Computed values

CuGaVO5 (Pnma); r2SCANh; largest atomic moment: 0.71 μB; magnetisation: 0.00 T; lead of parallel spins over the best other order: -10 meV per magnetic atom